First-principles data

SiO2 [I-43m] by r2SCAN → total magnetic moment 0.00 μB/formula unit
Mn5Au6 [Immm] by PBEsol (remark: another spin order may be lower) → total spin moment 4.12 μB per formula unit
InAsO4 [P2/c] by r²SCAN+rVV10 → total magnetic moment 0.00 μB per formula unit
Au2Sb3 [R-3m] by r²SCAN+D4 → magnetic moment 0.00 μB/formula unit